Formula	Space group	Method	Result
pertechnetyl fluoride	P2_1/c	r2SCAN+rVV10	geometric thickness of one layer (without vdW radii) 4.65 Å; layer-to-layer distance in the crystal 5.67 Å; shortest interatomic distance between layers 2.91 Å
In(TeO3)Br	P2_1/c	r2SCAN+rVV10	geometric thickness of one layer (without vdW radii) 6.97 Å; layer-to-layer distance in the crystal 8.34 Å; shortest interatomic distance between layers 3.60 Å
BeCN2	Cm	r2SCAN+rVV10	geometric thickness of one layer (without vdW radii) 0 Å; strain ε of the layer when freed from the bulk 0.0 %; layer-to-layer distance in the crystal 3.16 Å; shortest interatomic distance between layers 3.12 Å
InTiS2	P3m1	r2SCAN+rVV10	geometric thickness of one layer (without vdW radii) 5.54 Å; strain ε of the layer when freed from the bulk 0.4 %; layer-to-layer distance in the crystal 8.44 Å; shortest interatomic distance between layers 3.38 Å
S4At2O15	P1	r2SCAN+rVV10	geometric thickness of one layer (without vdW radii) 3.08 Å; layer-to-layer distance in the crystal 4.11 Å; shortest interatomic distance between layers 2.75 Å
molybdenum ditelluride	Pmn2_1	r2SCAN+rVV10	geometric thickness of one layer (without vdW radii) 4.10 Å; layer-to-layer distance in the crystal 7.07 Å; shortest interatomic distance between layers 3.99 Å